BAlP₂ (P4̄m2) by vdW-DF-C09 -> electron band mass 0.45 m_e
NiRhAl₂ (P4/mmm) by r²SCAN -> θ_D from elastic constants 509.2 K